We ran r²SCAN+rVV10 on zirconium pentatelluride (010) on top of rhombohedral indium monoselenide (0001) and found that its shortest interatomic distance across the interface is 3.78 Å and its interfacial dipole energy is -0.12 eV. When molybdenum phosphide (10-10) on top of Cu2MgSiS4(110) is calculated with r²SCAN+rVV10, the shortest interatomic distance across the interface is 2.25 Å and the interfacial dipole energy is 0.77 eV. We ran r²SCAN+rVV10 on cobalt monoboride (001) on top of ruthenium diarsenide (010) and found that its shortest interatomic distance across the interface is 2.12 Å and its interfacial dipole energy is 0.07 eV. We ran r²SCAN+rVV10 on AuSn(0001) on top of bismuth tetratitanate (100) and found that its shortest interatomic distance across the interface is 2.31 Å and its interfacial dipole energy is 0.43 eV. We ran r²SCAN+rVV10 on Cu3Al(001) on top of tellurium dioxide (101) and found that its shortest interatomic distance across the interface is 1.75 Å and its interfacial dipole energy is 0.26 eV. When aluminum nitride (10-10) on top of cubic carbon(100), coincidence cell 3 is calculated with r²SCAN+rVV10, the shortest interatomic distance across the interface is 1.31 Å. We ran r²SCAN+rVV10 on fcc cobalt(100) on top of aluminum fluoride (01-12) and found that its shortest interatomic distance across the interface is 2.07 Å and its interfacial dipole energy is -0.30 eV. When tantalum phosphide (001) on top of Sc4C3(100) is calculated with r²SCAN+rVV10, the shortest interatomic distance across the interface is 1.93 Å. When Fm-3m Pd(100) on Cmcm Gd3NbO7(010) is calculated with r²SCAN+rVV10, the shortest interatomic distance across the interface is 2.05 Å and the interfacial dipole energy is 0.37 eV. We ran r²SCAN+rVV10 on silver(100) on top of strontium stannate (010) and found that its shortest interatomic distance across the interface is 2.30 Å and its interfacial dipole energy is -0.0690 eV. When tin(100) on top of CuScS2(11-20) is calculated with r²SCAN+rVV10, the shortest interatomic distance across the interface is 2.66 Å and the interfacial dipole energy is -0.19 eV. When P-43m Cu3TaSe4(100) on Pm-3m LaAlO3(100) is calculated with r²SCAN+rVV10, the shortest interatomic distance across the interface is 1.96 Å. When Pm-3m HoTl(110) on P42/mnm SnO2(100) is calculated with r²SCAN+rVV10, the shortest interatomic distance across the interface is 2.03 Å and the interfacial dipole energy is -1.94 eV. We ran r²SCAN+rVV10 on Pd16S7(110) on top of cubic carbon(110) and found that its shortest interatomic distance across the interface is 1.88 Å. We ran r²SCAN+rVV10 on YIr2(100) on top of BiGaO3(001) and found that its shortest interatomic distance across the interface is 2.14 Å and its interfacial dipole energy is -1.41 eV. When Fm-3m TiC(100) on Pbam PbZrO3(001) is calculated with r²SCAN+rVV10, the shortest interatomic distance across the interface is 2.06 Å and the interfacial dipole energy is 1.03 eV. When rhombohedral germanium telluride (11-20) on top of indium fluoride (10-14) is calculated with r²SCAN+rVV10, the shortest interatomic distance across the interface is 1.87 Å. When tungsten disilicide (001) on top of iridium triantimonide (110) is calculated with r²SCAN+rVV10, the shortest interatomic distance across the interface is 2.25 Å. We ran r²SCAN+rVV10 on PdCu3(110) on top of sodium pentasulfide (011) and found that its shortest interatomic distance across the interface is 2.21 Å and its interfacial dipole energy is 0.182 eV. We ran r²SCAN+rVV10 on TiIr3(110) on top of ThNiSn(110) and found that its shortest interatomic distance across the interface is 2.51 Å and its interfacial dipole energy is 1.22 eV. When MnGa(001) on top of gallium selenide (0001) (P6_3/mmc) is calculated with r²SCAN+rVV10, the shortest interatomic distance across the interface is 2.41 Å. We ran r²SCAN+rVV10 on ditungsten carbide (010) on top of aluminum nitride (10-10) and found that its shortest interatomic distance across the interface is 1.94 Å and its interfacial dipole energy is 1.14 eV. When LaZn5(11-21) on top of AlGaN2(010) [wurtzite (10-10)] is calculated with r²SCAN+rVV10, the shortest interatomic distance across the interface is 1.96 Å and the interfacial dipole energy is -0.816 eV. We ran r²SCAN+rVV10 on ScPd3(110) on top of Sr3As4(010) and found that its shortest interatomic distance across the interface is 2.41 Å and its interfacial dipole energy is 1.41 eV.